| Crystal | Space group | Theory | Unit cell volume [Å³] | Number of formula units Z |
|---|---|---|---|---|
| RbKCu2O2 | Amm2, orthorhombic | HSE12s | 276.5 | 2 |